Simulation summary

HSE06 with spin–orbit coupling gives electrons in In2Ti2O7 in C2/m a maximum PF/τ at 300 K of 15 ×10¹⁰ W/(m K² s), a maximum PF/τ at 600 K of 33 ×10¹⁰ W/(m K² s) and a maximum PF/τ at 900 K of 45 ×10¹⁰ W/(m K² s).
HSE06 with spin–orbit coupling gives n-type conduction in thortveitite (Sc2Si2O7) a maximum PF/τ at 300 K of 5.4 ×10¹⁰ W/(m K² s), a maximum PF/τ at 600 K of 14 ×10¹⁰ W/(m K² s) and a maximum PF/τ at 900 K of 20 ×10¹⁰ W/(m K² s).
r²SCAN predicts that potassium indium barium bromide (KInBa2Br6) in #146 has a mean atomic volume of 42.6 Å^3/atom.
r²SCAN predicts that Ag2SbBS4 in #31 (remark: without LO-TO splitting) has a highest-frequency Γ mode without LO–TO splitting of 648 1/cm.
r²SCAN predicts that sodium magnesium ruthenium hydride (Na2Mg2RuH8) in #55 has a magnitude of e²qQ/h at the Mg site of 4.09 MHz, a highest Mg NQR frequency of 1.22 MHz, a principal EFG component Vzz at the Ru site of 4.67 ×10²¹ V/m², an EFG asymmetry parameter η at the Ru site of 0.41, a magnitude of e²qQ/h at the Ru site of 51.9 MHz and a highest Ru NQR frequency of 15.1 MHz.
r²SCAN predicts that ordered BaIn0.5Al3.5 in #115 has a lightness in the CIE L*a*b* color space of 83, an a* (CIELAB colour) of 0.00, a color parameter b* of -3 and a C* of 3.
r²SCAN predicts that nickel tin arsenide (NiSnAs) in #14 has a bare Drude plasma energy of 2.44 eV, a lowest bare plasma energy over all polarisations of 2.05 eV, an energy of the lowest plasmon mode of 17.17 eV, an absorptance averaged over the solar spectrum in the opaque limit of 41 %, a light transmittance τv of a 10 nm layer of 15 % and a width of the hyperbolic region of 0.00 eV.
r²SCAN gives calcium palladium indium germanide (Ca2Pd3InGe4) in #115 an interband part of Im ε(ω) at a photon energy of 3 eV of 11 and an interband part of Im ε(ω) at a photon energy of 5 eV of 7.0.